First-principles data

SrBaGeO₄ (P2₁/m, #11); r2SCAN; effective hole mass parallel to b: 1.3 m_0; hole effective mass along a direction 9° from [101]: 11 m_0
C₈H₈N₂O₄S₂ (P1̄, #2); r²SCAN+rVV10; hole effective mass along the a axis: 3.9 m_0
MoVO₅ (P1, #1); r²SCAN+U+rVV10; effective hole mass along a direction 4 degrees from the crystallographic b axis: 6.8 m_0; hole effective mass at 19° from the a* axis: 42 m_0
PbNa₄Si₂Te₆ (C2, #5); r²SCAN+rVV10; hole effective mass along a direction 17° from [101]: 0.64 m_0; effective hole mass parallel to b: 1.2 m_0; hole effective mass along a direction 11° from [101̄]: 2.5 m_0
RuAlAcO₆ (P3̄1c, #163); r2SCAN; in-plane (ab) hole effective mass: 8.2 m_0; hole effective mass along c: 6.5 m_0
C₂₂H₂₆N₄O₂S₂ (P1̄, #2); r²SCAN+rVV10; hole effective mass at 8° from the a axis: 14 m_0
C₂H₁₂Br₄HgN₂O (P2₁/m, #11); r²SCAN+rVV10; effective hole mass parallel to b: 3.1 m_0; hole effective mass along a direction 10° from [101]: 6.7 m_0; hole effective mass along a direction 5° from [101̄]: 23 m_0
OsNd₂O₅ (I4/m, #87); r2SCAN; in-plane (ab) hole effective mass: 5.3 m_0; hole effective mass along c: 5.4 m_0
ordered BaSr₁.₅Ca₀.₅MgSi₂O₈ (Pm, #6); r2SCAN; hole effective mass along the a axis: 2.0 m_0; effective hole mass parallel to b: 9.9 m_0; hole effective mass along c: 10 m_0
ReNdBaN₄ (P2₁/m, #11); r2SCAN; effective hole mass parallel to b: 1.4 m_0; mh* (7° from c*): 9.2 m_0; hole effective mass at 7° from the a axis: 14 m_0
aragonite-type BaCO₃; r2SCAN; effective hole mass parallel to b: 1.9 m_0; hole effective mass along c: 3.3 m_0
C12H22N2O3S (Pc); r²SCAN+rVV10; hole effective mass at 8° from the a* axis: 8.7 m_0